First-principles data

At the DFT-r2SCAN level, SrCaGa4O8 (Imm2) shows a largest Pockels coefficient of 1.43 pm/V, a largest n3r of 8.26 pm/V and a largest n3r over the permittivity along the field of 0.67 pm/V.